Crystal, Symmetry, Theory, Remark, ΔE_mix vs. R-3m GaGeTe and R-3m GaSiTe [meV/atom]
ordered GaSi0.25Ge0.75Te, "Cm, no. 8", optB86b-vdW, doubtful: it includes the strain energy of another functional's geometry, 2.520